DFT results

Calculations on Cs3K3MnBr8 (R-3m) with r2SCAN+U+rVV10 shifted to the HSE06 gap yield an ordinary refractive index at 589 nm of 1.65 and a real part of the refractive index for E ∥ c at 589 nm of 1.66.